Simulation summary

Calculations on Al-site Si in Al2NiSr [Cmcm] (on 1 of 16 sublattice sites) with r2SCAN+rVV10 yield an electronic density of states near the Fermi level (within about 0.4 eV) of 0.473 states/eV per atom.
With rev-vdW-DF2, we obtain for PbS [R-3m] (with the lattice vectors of HgS) an electronic density of states near the Fermi level (within about 0.4 eV) of 0.045 states/eV per atom and an ω_max(Γ) of the simulation cell of 256.3 1/cm.